Calculated properties

Task: estimate the r²SCANh result for CdSc2SnO6 (space group R3) (-0.5% uniaxial strain along [0001]).
Answer: calculated smallest valence-to-conduction band gap at the same k-point 4.136 eV and median optical transition energy 9.276 eV

Task: estimate the r²SCAN + SOC result for holes in ReTe2 (space group P-1, #2) (remark: The undoped crystal's own electrons and holes change the coefficient by 10 μV/K or more up to 10¹⁹ per cm³ at 600 K and up to 10²⁰ at 900 K, and the second set's often at heavier doping and lower temperature too. Those values hang on the gap, and on giving electrons and holes the same relaxation time. r2SCAN usually makes a gap too narrow. HSE06 gives these bands a gap of 0.81 eV).
Answer: Seebeck coefficient at 300 K and a carrier concentration of 1e+18 cm⁻³ 557 μV/K, Seebeck coefficient at 300 K and a carrier concentration of 1e+19 cm⁻³ 360 μV/K, Seebeck coefficient at 300 K and a carrier concentration of 1e+20 cm⁻³ 174 μV/K and Seebeck coefficient at 300 K and a carrier concentration of 1e+21 cm⁻³ 34 μV/K

Q: What does r²SCAN give for KO2Sc (space group P63/mmc, #194) (remark: without LO-TO splitting)?
A: The maximum zone-center phonon frequency (no LO-TO splitting) is 614 cm-1.

Task: estimate the SevenNet-0 (machine-learned potential) result for MoRh2Ti3(1 1 0) (space group P4/mmm, #123) (4.4 Å thin film).
Answer: surface energy per unit area 1.52 J m-2

Task: estimate the r²SCAN result for AlC3Nb4 (space group P63/mmc, #194).
Answer: bulk modulus B 226 GPa

Task: estimate the HLE17 result for AuBr2ClK2Rb2 (space group P2/m, #10) (remark: doubtful).
Answer: harmonic mean of the directional hole effective masses 2.666 m_0

Task: estimate the r²SCANh result for Nb8O48Sb7ScTi8 (space group P1, #1).
Answer: magnetic moment 0.00 μ_B/atom

Task: estimate the r²SCAN+U result for CrO9Sb2Sr3 (space group P-3m1, #164).
Answer: average Bader volume per Sr atom 16.4 Å^3, average Bader volume per Cr atom 7.8 Å^3, average Bader volume per Sb atom 9.3 Å^3 and average Bader volume per O atom 13.2 Å^3

Q: What does r²SCAN give for Ag5F8In (space group C2/m, #12)?
A: The bulk modulus B is 47 GPa.

Task: estimate the r²SCAN+rVV10 result for MnS4Ti (space group P2/m, #10).
Answer: E_hull 26 meV per atom, cohesive energy Ec 4.58 eV per atom and density 3.42 g/cc

Task: estimate the r²SCAN with HSE06 band edges result for the sulfur vacancy (V_S) in Cu2HgSSe3Sn (space group Cm, #8) (at the defect's most favorable μ limit) (remark: further charges may be stable).
Answer: E_form (EF at midgap) 0.98 eV

Q: What does PBEsol give for CaIn4MgO8 (space group Pm, #6) (remark: doubtful: the cell and its end members may not have kept one structure)?
A: The ΔE_mix vs. P21/m CaIn2O4 and P21/m MgIn2O4 is 40.57 meV per atom.

Q: What does r²SCAN+U give for Bi2Fe2Ga2O9 (space group Pbam, #55)?
A: The electron effective mass along c is 1.6 m_0.

Q: What does r²SCAN+U give for BaMnO4Y (space group Pnma, #62)?
A: The effective mass of electrons is 1.60 m_0.

Q: What does r²SCAN give for Cu2SnTi (space group Pmmn, #59)?
A: The ρλ along the worst axis is 22.5 ×10⁻¹⁶ Ω m².

Task: estimate the HSE06 result for Ga on Si's site next to a vacancy of Si in 4H-SiC (space group P63mc) (remark: Ga_Si–v_Si(+1) can rearrange into a lower defect; Ga_Si–v_Si(0) can rearrange into a lower defect; Ga_Si–v_Si can rearrange into a lower defect; at or just beyond a band edge in HSE06).
Answer: E(+/0) - E_VBM -0.09 eV and E_CBM - E(+/0) 3.23 eV

Task: estimate the r²SCAN result for As2Nb6S7(0001) (space group P-62m, #189).
Answer: WF 5.86 eV

Q: What does r²SCAN give for CaPt2Si (space group Pnma, #62)?
A: The plasma frequency is 3.77 eV, the r.m.s. Fermi speed is 5.72 ×10⁵ m/s, the λ × ρ0 is 20.4 ×10⁻¹⁶ Ω m², the ħω_p,min is 3.26 eV, the maximum plasma frequency is 4.30 eV and the electrical resistivity times electron mean free path (ρ·λ) for transport along the best axis is 16.2 ×10⁻¹⁶ Ω m².

Q: What does r²SCAN+rVV10 give for La10NiSb5 (space group Pmc21, #26)?
A: The calculated band gap is 0.00 eV.

Task: estimate the r²SCAN result for V17Zr2 (space group R-3m, #166).
Answer: EFG tensor eigenvalue Vzz for Zr 4.77 ×10²¹ V/m², EFG asymmetry parameter η at the Zr site 0.00, absolute value of eQV_zz/h at the zirconium nucleus 20.3 MHz and position of the highest-frequency peak in the zirconium NQR spectrum 6.09 MHz

Q: What does r²SCAN+U give for Cs4O10Pu3 (space group P-1, #2)?
A: The total spin moment M_spin with spin–orbit coupling (SOC) is 7.64 μB per formula unit.

Task: estimate the r²SCAN+U result for Cl6InPuSr (space group P-31c, #163).
Answer: Pu magnetic moment 4.72 μ_B

Q: What does r²SCAN give for the 99Ru Mössbauer spectrum of Ta3W2Ru (space group P4/mmm)?
A: The isomer shift at Ru nuclei with respect to a metallic Ru absorber is -0.05 mm/s, the nuclear quadrupole coupling constant of ruthenium is -0.45 mm/s, the EFG tensor eigenvalue Vzz for Ru is -5.85 ×10²¹ V/m² and the EFG asymmetry parameter η at the Ru site is 0.00.

Task: estimate the r²SCAN+U result for Bi2CoO8Pt (space group Cmmm, #65).
Answer: average Bader volume per Bi atom 13.1 Å^3, average Bader volume per Co atom 9.1 Å^3, average Bader volume per Pt atom 12.6 Å^3 and average Bader volume per O atom 12.3 Å^3